First-principles data

According to DFT (r2SCAN), WZrB2 [No. 38] has a mean interband ε2 from 800 to 2500 nm of 40.

At the r2SCAN+rVV10 and r2SCAN level, In2Mg2S5 [No. 164] shows a strongest infrared line of 248 cm-1, a strongest infrared line's intensity of 1824 km/mol, a total infrared intensity of 3484 km/mol and a highest polar longitudinal frequency of 414 cm-1.

According to r2SCAN+rVV10, titanium dioxide (101) (I41/amd) with a zirconium monotelluride (10-11) overlayer (remark: this method failed a lab check: work of separation) has a work of separation of 2.39 J/m².

At the r2SCAN+rVV10 level, F-43m AlP(110) on C2/m In2Ge2O7(110) shows a work of separation of 1.81 J/m², a shortest distance across of 1.78 Å and an interface dipole of 0.51 eV.

According to DFT (r2SCAN), PtZn2O4 [No. 95] has an electron mass (in the ab plane) of 0.70 m_e and an electron mass (along c) of 11 m_e.

According to r2SCAN+rVV10, (C6H18N2)Cl2 [P-1] has a mean Bader charge (C) of 0.24 e, a mean Bader charge (H) of 0.13 e, a mean Bader charge (N) of -1.09 e and a mean Bader charge (Cl) of -0.77 e.

According to DFT (r2SCAN), HfPd6In5 [Cmmm] has a calculated band gap of 0.00 eV.

At the r2SCAN+rVV10 shifted to the HSE06 gap level, C12H20CoN6O8S2 [No. 12] shows a calculated onset above band gap of 0.98 eV, an onset of direct absorption at 10 per μm of 4.34 eV, a direct absorption at 589 nm of 0.00 per μm and an efficiency of an ideal solar cell 0.5 μm thick by direct absorption of 2.1 %.